Calculated properties

| crystal | space group | system | theory | remark | result |
|---|---|---|---|---|---|
| monoclinic zirconium dioxide | - | substitutional lanthanum on the zirconium site adjacent to substitutional yttrium on the zirconium site | DFT-HSE06 | - | binding energy (positive if they attract) (Fermi level at mid-gap) -0.13 eV; binding energy (positive if they attract) (Fermi level at the conduction band's bottom) -0.13 eV; binding energy (positive if they attract) (between neutral defects) 0.83 eV |
| β-Ga2O3 | C2/m | Li on Ga's site next to S on O's site | DFT-HSE06 | Li_Ga–S_O(+4) has rearranged away from the named sites; S_O(+4) may not be converged; the host may rearrange around S_O(+4) | binding energy (positive if they attract) (Li_Ga(0) + S_O(+4) → Li_Ga–S_O(+4)) 6.43 eV |
| polar orthorhombic hafnia | Pca21, #29 | substitutional silicon on the hafnium site adjacent to substitutional tantalum on the hafnium site | DFT-r2SCAN | some electrons of Si_Hf–Ta_Hf(-7) may be the host's own; Si_Hf–Ta_Hf(-7) may not be converged; some electrons of Ta_Hf(-5) may be the host's own; Ta_Hf(-5) may not be converged | binding energy (positive if they attract) (Si_Hf(-2) + Ta_Hf(-5) → Si_Hf–Ta_Hf(-7)) -0.81 eV |
| 4H-SiC | P63mc | interstitial H next to interstitial H | DFT-r2SCAN | - | binding energy (positive if they attract) (H_i(+1) + H_i(+1) → H_i–H_i(+2)) -0.21 eV; binding energy (positive if they attract) (H_i(-1) + H_i(+1) → H_i–H_i(0)) 1.67 eV; binding energy (positive if they attract) (H_i(-1) + H_i(-1) → H_i–H_i(-2)) -0.32 eV |
| MgO | Fm-3m | B on Mg's site next to Sc on Mg's site | DFT-r2SCAN | - | binding energy (positive if they attract) (B_Mg(+1) + Sc_Mg(+1) → B_Mg–Sc_Mg(+2)) 0.12 eV; binding energy (positive if they attract) (B_Mg(0) + Sc_Mg(+1) → B_Mg–Sc_Mg(+1)) 0.46 eV; binding energy (positive if they attract) (B_Mg(-1) + Sc_Mg(+1) → B_Mg–Sc_Mg(0)) 0.87 eV; binding energy (positive if they attract) (B_Mg(-1) + Sc_Mg(0) → B_Mg–Sc_Mg(-1)) 1.49 eV |
| α-calcium fluoride | - | substitutional yttrium on the calcium site adjacent to a fluorine self-interstitial | PBE0 | the host may rearrange around Y_Ca–F_i(-2); the host may rearrange around Y_Ca(-1) | binding energy (positive if they attract) (Y_Ca(-1) + F_i(-1) → Y_Ca–F_i(-2)) -0.17 eV |
| alpha-quartz silica | P3221, #154 | substitutional gallium on the silicon site adjacent to substitutional nitrogen on the oxygen site | DFT-HSE06 | the host may rearrange around Ga_Si–N_O(+3); Ga_Si–N_O(+3) may not be converged | binding energy (positive if they attract) (Fermi level at the valence band's top) 4.03 eV |
| ordered Hf0.5Zr0.5O2 | Pc, #7 | substitutional magnesium on the hafnium site adjacent to substitutional scandium on the hafnium site, chemically ordered alloy | PBE0 | - | binding energy (positive if they attract) (Mg_Hf(-2) + Sc_Hf(-1) → Mg_Hf–Sc_Hf(-3)) -0.28 eV |
| α-aluminum oxide | - | substitutional carbon on the oxygen site adjacent to substitutional zirconium on the aluminum site | DFT-r2SCAN | - | binding energy (positive if they attract) (C_O(+2) + Zr_Al(+1) → C_O–Zr_Al(+3)) -0.24 eV; binding energy (positive if they attract) (C_O(+1) + Zr_Al(+1) → C_O–Zr_Al(+2)) 0.12 eV; binding energy (positive if they attract) (C_O(0) + Zr_Al(+1) → C_O–Zr_Al(+1)) 0.25 eV; binding energy (positive if they attract) (C_O(-1) + Zr_Al(+1) → C_O–Zr_Al(0)) 1.29 eV; binding energy (positive if they attract) (C_O(-2) + Zr_Al(+1) → C_O–Zr_Al(-1)) 2.21 eV |
| bixbyite indium(III) oxide | - | substitutional fluorine on the oxygen site adjacent to substitutional hafnium on the indium site | DFT-r2SCAN | - | binding energy (positive if they attract) (F_O(+1) + Hf_In(+1) → F_O–Hf_In(+2)) -0.50 eV |
| InGaZnO4 | P2/m | Sn on In's site next to interstitial F, an ordered alloy | PBE0 | Sn_In–F_i(+2) can rearrange into a lower defect; Sn_In–F_i can rearrange into a lower defect; F_i(+1) can rearrange into a lower defect; F_i can rearrange into a lower defect | binding energy (positive if they attract) (Sn_In(+1) + F_i(+1) → Sn_In–F_i(+2)) -0.60 eV |
| c-silicon | - | substitutional indium impurity adjacent to a substitutional sulfur impurity | DFT-HSE06 | - | binding energy (positive if they attract) (In_Si(-1) + S_Si(+2) → In_Si–S_Si(+1)) 1.76 eV; binding energy (positive if they attract) (In_Si(-1) + S_Si(+1) → In_Si–S_Si(0)) 1.35 eV |
| alpha-gallium nitride | - | substitutional lithium on the gallium site adjacent to substitutional lithium on the gallium site | DFT-HSE06 | - | binding energy (positive if they attract) (Fermi level at mid-gap) -0.74 eV |
| ZB gallium arsenide | - | substitutional carbon on the arsenic site adjacent to a gallium monovacancy | DFT-HSE06 | C_As–v_Ga(0) can rearrange into a lower defect; the host may rearrange around C_As–v_Ga(0); C_As–v_Ga can rearrange into a lower defect; v_Ga can rearrange into a lower defect | binding energy (positive if they attract) (Fermi level at the valence band's top) 0.08 eV; binding energy (positive if they attract) (between neutral defects) 0.08 eV |
| alpha-quartz GeO2 | P3121 | N on O's site next to Y on Ge's site | DFT-HSE06 | N_O–Y_Ge can rearrange into a lower defect; Y_Ge can rearrange into a lower defect | binding energy (positive if they attract) (Fermi level at the conduction band's bottom) -0.59 eV; binding energy (positive if they attract) (between neutral defects) 1.22 eV |
| beta-Si3N4 | P63/m | C on Si's site next to a vacancy of Si | PBE0 | the host may rearrange around C_Si–v_Si(-1); C_Si–v_Si can rearrange into a lower defect; v_Si can rearrange into a lower defect | binding energy (positive if they attract) (C_Si(0) + v_Si(-1) → C_Si–v_Si(-1)) 2.00 eV |
| zinc-blende cadmium telluride | F-43m, #216 | cadmium divacancy | DFT-HSE06 | v_Cd–v_Cd(0) can rearrange into a lower defect; the host may rearrange around v_Cd–v_Cd(0); v_Cd–v_Cd can rearrange into a lower defect | binding energy (positive if they attract) (Fermi level at the valence band's top) 1.07 eV; binding energy (positive if they attract) (Fermi level at mid-gap) 0.21 eV; binding energy (positive if they attract) (between neutral defects) 1.07 eV |
| anatase TiO2 | I41/amd | F on O's site next to N on O's site | DFT-HSE06 | - | binding energy (positive if they attract) (F_O(+1) + N_O(-1) → F_O–N_O(0)) 0.12 eV |
| alpha-SnO | P4/nmm | vacancy of Sn next to a vacancy of Sn | DFT-HSE06 | the host may rearrange around v_Sn–v_Sn(-2) | binding energy (positive if they attract) (v_Sn(-2) + v_Sn(-2) + 2 h⁺ → v_Sn–v_Sn(-2)) 0.18 eV |
| cubic yttria | - | interstitial hydrogen adjacent to interstitial hydrogen | PBE0 | - | binding energy (positive if they attract) (H_i(+1) + H_i(+1) → H_i–H_i(+2)) -0.24 eV; binding energy (positive if they attract) (H_i(-1) + H_i(+1) → H_i–H_i(0)) 0.41 eV; binding energy (positive if they attract) (H_i(-1) + H_i(-1) → H_i–H_i(-2)) -0.32 eV |
| cubic gallium phosphide | - | substitutional oxygen on the phosphorus site adjacent to a phosphorus monovacancy | DFT-r2SCAN | O_P–v_P(-2) can rearrange into a lower defect; O_P–v_P can rearrange into a lower defect; v_P can rearrange into a lower defect | binding energy (positive if they attract) (O_P(-1) + v_P(-1) → O_P–v_P(-2)) 0.67 eV |
| ZrSiO4 | I41/amd | F on O's site next to N on O's site | DFT-r2SCAN | the host may rearrange around F_O–N_O(-2); the host may rearrange around F_O(-1) | binding energy (positive if they attract) (F_O(-1) + N_O(-1) → F_O–N_O(-2)) -0.18 eV |
| hexagonal La2O3 | P-3m1 | Hf on La's site next to N on O's site | PBE0 | the host may rearrange around Hf_La–N_O(+6); Hf_La–N_O(+6) may not be converged; the host may rearrange around N_O(+5); N_O(+5) may not be converged | binding energy (positive if they attract) (Hf_La(+1) + N_O(+5) → Hf_La–N_O(+6)) 0.50 eV |
| 2H-aluminum nitride | - | nitrogen self-interstitial adjacent to a nitrogen self-interstitial | DFT-HSE06 | the host may rearrange around N_i–N_i(-4); N_i–N_i(-4) may not be converged | binding energy (positive if they attract) (N_i(-3) + N_i(-1) → N_i–N_i(-4)) -0.21 eV |